Simulation summary

crystal, space group, system, functional, formation energy E_f of the most favorable Bi–Te swap defect [eV]
tetragonal BiCuOTe, P4/nmm, elements: Bi and Te, HSE, 2.86